r2SCAN+rVV10 run on trigonal H4O5Sr3 (space group P-3m1) finished: density = 3.56 g/cm³, E_hull (compound itself excluded from the hull) = 40 meV/atom, cohesive energy E_c = 4.60 eV atom⁻¹
r2SCAN run on orthorhombic barium aluminate (space group P212121) finished: density = 4.07 g/cm³; vs lab value: BaAl2O4 (P63): density 3.99 g/cm³
r2SCAN+U run on monoclinic CoFe2MgMo2O8 (space group C2/m) finished: density = 5.42 g/cm³, E_hull (compound itself excluded from the hull) = 9 meV/atom
r2SCAN run on Sc6ZrTiO2 (space group Cm) finished: density = 3.934 g/cm³, average nearest-neighbor distance = 2.302 Å, unit cell dimension a = 10.26 Å, b = 6.429 Å, c = 5.644 Å, lattice angle β of the conventional cell = 90.09 °
r2SCAN run on amorphous Fe72Si12Zr11Ga5 (remark: a learned potential made the glass) finished: density = 7.158 g/cm³, ⟨CN⟩ = 12.435, mean bond distance = 2.655 Å, formation energy = -0.074 eV atom⁻¹
r2SCAN run on orthorhombic AlCTa3 (space group Cmcm) finished: density = 13.08 g/cm³, E_hull (compound itself excluded from the hull) = 34 meV/atom, cohesive energy E_c = 7.53 eV atom⁻¹, density of states at the Fermi level = 0.34 per eV per atom
r2SCAN+rVV10 run on orthorhombic nitrosyl fluoride (space group Pnma) finished: density = 2.08 g/cm³, E_hull (compound itself excluded from the hull) = -11 meV/atom, cohesive energy E_c = 3.35 eV atom⁻¹; vs lab value: NOF (solid): density 1.719 g/cm³ (solid, below melting point)
r2SCAN run on melt-quenched amorphous Fe62Co26Zr12 (at.%) (remark: a learned potential made the glass; some cells are partly ordered) finished: density = 7.78 g/cm³
r2SCAN+rVV10 run on glassy (SiO2)0.806(ZrO2)0.147(B2O3)0.047 (remark: a learned potential made the glass) finished: density = 2.559 g/cm³, modulus of elasticity = 60.704 GPa, average cation coordination number = 4.050, mean bond distance = 1.670 Å, formation energy = -3.008 eV atom⁻¹
r2SCAN run on CeCuS2 (space group P21/c) finished: density = 5.50 g/cm³, E_hull (compound itself excluded from the hull) = 8 meV/atom, cohesive energy E_c = 5.08 eV atom⁻¹
r2SCAN run on orthorhombic CaLiSb (space group Pnma) finished: density = 3.80 g/cm³, E_hull (compound itself excluded from the hull) = -85 meV/atom, cohesive energy E_c = 3.18 eV atom⁻¹
r2SCAN+rVV10 run on C6H3N2SBr (space group P-1) finished: density = 2.18 g/cm³, E_hull (compound itself excluded from the hull) = 331 meV/atom, cohesive energy E_c = 5.06 eV atom⁻¹
r2SCAN run on trigonal CaSr2 (space group P-3m1) finished: density = 2.29 g/cm³
r2SCAN run on rhombohedral N8Sc3Ti5 (space group R-3m) finished: density = 5.01 g/cm³, E_hull (compound itself excluded from the hull) = 8 meV/atom, cohesive energy E_c = 6.64 eV atom⁻¹, density of states at the Fermi level = 0.36 per eV per atom
r2SCAN run on WMo14 (space group I4/m) finished: density = 10.80 g/cm³, E_hull (compound itself excluded from the hull) = 3 meV/atom, cohesive energy E_c = 5.78 eV atom⁻¹, density of states at the Fermi level = 0.55 per eV per atom
r2SCAN run on rock-salt europium monoxide finished: density = 8.72 g/cm³, cohesive energy E_c = 5.57 eV atom⁻¹, density of states at the Fermi level = 0.52 per eV per atom; vs lab value: density 8122 kg/m³ (B1 (NaCl))